crystal, symmetry, case, functional, result, lab value
LaY3Sc4O12, No. 6, "Sc-site Pb (PbSc) (site 2 of 2), sublattice concentration 1/8", r²SCAN, a-axis length 5.525 angstrom; b-axis lattice constant 8.058 angstrom; unit-cell parameter c 5.788 angstrom; mean dopant–neighbour distance over the 6 closest atoms 2.287 angstrom; relative change in volume per atom 2.815 %, -
AgCuIn4, No. 69, -, r²SCAN, a-axis length 9.523 angstrom; b-axis lattice constant 9.523 angstrom; unit-cell parameter c 11.21 angstrom, -
Th7Rh3, P63mc, -, RPBE, a-axis length 10.101 angstrom; unit-cell parameter c 6.350 angstrom, "a = 10.031, c = 6.287 Å (D102)"
Nb3Ru7Ir2, No. 115, -, r²SCAN, a-axis length 3.874 angstrom; unit-cell parameter c 11.65 angstrom, -